First-principles data

Q: What does r2SCAN give for Co3Te2Se2 (space group C2/m)?
A: The zz component of the Te electric-field-gradient tensor in its principal axis system is -8.03 ×10²¹ V/m², the Te quadrupolar asymmetry parameter ηQ is 0.62, the zz component of the Se electric-field-gradient tensor in its principal axis system is 9.34 ×10²¹ V/m² and the Se quadrupolar asymmetry parameter ηQ is 0.04.

Q: What does r2SCAN + SOC give for hexagonal diamond elemental silicon (space group P6_3/mmc) (remark: The undoped crystal's own electrons and holes change the coefficient by 10 μV/K or more up to 10¹⁸ per cm³ at 600 K and up to 10¹⁹ at 900 K, and the second set's often at heavier doping and lower temperature too. Those values, of which some even have their sign reversed, hang on the gap, and on giving electrons and holes the same relaxation time. r2SCAN usually makes a gap too narrow. HSE06 gives these bands a gap of 0.95 eV)?
A: The σ/τ (undoped, 300 K) is 2.6e-05 ×10¹⁸ per Ω m s, the σ/τ (undoped, 600 K) is 0.026 ×10¹⁸ per Ω m s and the σ/τ (undoped, 900 K) is 0.35 ×10¹⁸ per Ω m s.

Task: estimate the r2SCAN+rVV10 result for cubic GaP (100) with a cubic CuBr (100) overlayer, lattice match 2 (remark: not checked against measurements).
Answer: hole barrier from the film into the substrate 1.02 eV and electron barrier from the substrate into the film 0.11 eV

Q: What does r2SCAN give for Mn3Pd5 (space group P4/mmm)?
A: The magnetization M is 0.00 Bohr magnetons per atom.

Task: estimate the r2SCAN result for Ru2WO6 (space group P2_1/c).
Answer: E_hull (compound itself excluded from the hull) 22 meV per atom and N(EF) 0.13 per eV per atom

Q: What does r2SCAN give for BaAg2Sn2 (space group P4/nmm)?
A: The zz component of the Ba electric-field-gradient tensor in its principal axis system is 2.86 ×10²¹ V/m², the Ba quadrupolar asymmetry parameter ηQ is 0.00, the magnitude of e²qQ/h at the Ba site is 16.3 MHz and the highest nuclear quadrupole resonance frequency of barium is 8.16 MHz.

Task: estimate the PBEsol result for ZrPt2Zn (space group P4/mmm).
Answer: lowest q = 0 optical phonon frequency ν_opt (minus sign if imaginary) 65.96 cm⁻¹

Task: estimate the r2SCAN result for FeRh2Zn (space group P4/mmm).
Answer: magnetization 1.01 T and spin polarization of the density of states at the Fermi level 12 %

Q: What does PBEsol give for WMoCoAl (space group F-43m)?
A: The V/N is 13.8 Å^3/atom.

Task: estimate the r2SCAN+rVV10 result for half-Heusler LuPtBi.
Answer: E_f -1.09 eV/atom

Q: What does r2SCAN give for Ca2Mg2Cu6Zn9 (space group R-3m)?
A: The crystal density is 6.25 g/cm^3, the E_hull (compound itself excluded from the hull) is 48 meV per atom, the crystal binding energy relative to isolated atoms is 2.50 eV/atom and the N(EF) is 0.36 per eV per atom.

Task: estimate the r2SCAN+rVV10 with HSE06 band edges result for MoSe2 on TeO2 (remark: this method failed a lab check: barrier for holes).
Answer: hole barrier from the bottom layer into the top layer -1.031 eV